First-principles data

According to DFT-r2SCAN, an isolated Pd impurity in Mn-Co-Ga compound MnCo2Ga8 [Cmmm] (remark: it replaces Co) has a solution energy referenced to the solute chemical potential at saturation of 0.51 eV and a volume change of 10.2 Å³ per solute atom.